First-principles data

[r²SCAN+rVV10] Os2OBr8 (C2/m), 189Os Mössbauer spectrum: isomer shift against a source of ¹⁸⁹Ir (Os) = 0.28 mm/s
[r2SCAN meta-GGA] HfOsP (#189), 189Os nuclear gamma resonance (NGR) spectrum: isomer shift against a source of ¹⁸⁹Ir (Os) = 0.47 mm/s
[r2SCAN meta-GGA] Ba4NiOs2O12 (#166), 189Os nuclear gamma resonance (NGR) spectrum: isomer shift against a source of ¹⁸⁹Ir (Os) = -1.72 mm/s
[r2SCAN meta-GGA] BaInOsO6 (P312), 189Os Mössbauer spectrum: isomer shift against a source of ¹⁸⁹Ir (Os) = -1.86 mm/s
[r2SCAN meta-GGA] EuOsRhB2 (F222), 189Os Mössbauer spectrum: isomer shift against a source of ¹⁸⁹Ir (Os) = -1.13 mm/s